Al9Ir9Ba2 (P4/nmm); r²SCAN; volume of the conventional unit cell 685.2 Å³; number of formula units Z 2
PtGeSe (Pca2_1); HSE; unit cell volume (12 atoms) 219.4 Å³; volume per atom 18.29 Å³
Al3GaB2As5P (Cm); GGA-PBE; cell volume (Z = 2) 469.5 Å³; volume per atom 19.56 Å³
SrGaAlTe4 (P4/nbm); PET-OMat-S+D3(BJ) (machine-learned potential); unit-cell volume 444.7 Å³; number of formula units Z 2
Pt4GeSi3 (R3m); PET-OMat-S (machine-learned potential); cell volume V (hexagonal axes) 374.9 Å³; number of formula units Z 3; volume per atom 15.62 Å³
Al4NiZn3 (P4/mmm); r²SCAN; cell volume (8 atoms) 115.7 Å³; volume per atom 14.46 Å³
Hf2Ca2S3O3 (Fmm2); GGA-PBEsol; unit cell volume 694.9 Å³; number of formula units Z 4
Sc4GePSe2 (P2/m); r²SCAN; cell volume 161.8 Å³; number of atoms in the cell 8
wurtzite cadmium sulfide (P6_3mc); GGA-PBEsol; unit cell volume (Z = 2) 99.32 Å³
ReRuP (Pnma); r²SCAN; unit cell volume (Z = 4) 158.6 Å³; volume per atom 13.22 Å³
TaFeLaSrO6 (Pc); r2SCAN+U; unit cell volume 260.2 Å³; number of formula units Z 2
Pb2CdSnS4 (Pmm2); GGA-PBEsol; cell volume V (Z = 1) 189.3 Å³
Fe4As (Pm-3m); r²SCAN; unit-cell volume (5 atoms) 83.24 Å³; volume per atom 16.65 Å³
Sc4Pb2BaO9 (R-3m); GGA-PBEsol; unit cell volume (hexagonal axes, 48 atoms) 667.6 Å³; volume per atom 13.91 Å³
SrHfO3 (P4mm); PET-OMat-S (machine-learned potential); cell volume V 70.87 Å³; number of atoms in the cell 5
Zn3NaBO5 (P1); r²SCAN; unit cell volume (Z = 1) 105.4 Å³
CdPtSc (I4mm); GGA-PBEsol; unit cell volume (6 atoms) 108.2 Å³
CuAgIrRu (P3m1); PET-MAD-S 1.6 (machine-learned potential); cell volume (4 atoms) 56.97 Å³
BaSc4Ga5 (P4/mmm); GGA-PBEsol; volume of the unit cell 202.7 Å³; number of formula units Z 1
CrWTaC (P3m1); GGA-PBE; cell volume V 210.1 Å³; number of atoms in the cell 16; volume per atom 13.13 Å³
Pb2UTeO8 (P21/c); r²SCAN; unit cell volume 358.8 Å³; number of formula units Z 2
HfTi4Se5Te5 (P3m1); rev-vdW-DF2; cell volume V 371.4 Å³; number of formula units Z 1
La2HgC2 (C2/c); r²SCAN; unit-cell volume (Z = 4) 452.8 Å³
AlFeMnB2 (C2/m); SevenNet-l3i5 (machine-learned potential); unit-cell volume 182.5 Å³; number of formula units Z 4
PbCu2S2Te (Imm2); GGA-PBEsol; volume of the unit cell 274.3 Å³; number of formula units Z 2
IrLi (P-6m2); r²SCAN; cell volume (2 atoms) 26.62 Å³
zinc-blende indium arsenide; PET-OMATPES (a learned potential that was trained on r2SCAN), at its own relaxed structure and not DFT's; unit cell volume (Z = 4) 228.2 Å³; volume per atom 28.53 Å³
Ta3Hf2MnSb2 (Pm); SevenNet-l3i5 (machine-learned potential); volume of the conventional unit cell (8 atoms) 152.8 Å³
Na2YTe2F (Cmmm); GGA-PBE; unit cell volume 348.1 Å³; number of atoms in the cell 12
CuNiAl (Imma); r²SCAN; unit cell volume (Z = 4) 147.2 Å³
Pt2VMoSe8 (P2); rev-vdW-DF2; cell volume (12 atoms) 251.9 Å³
AlGaPSb (Pmm2); GGA-PBE; volume of the unit cell (4 atoms) 101.2 Å³; volume per atom 25.30 Å³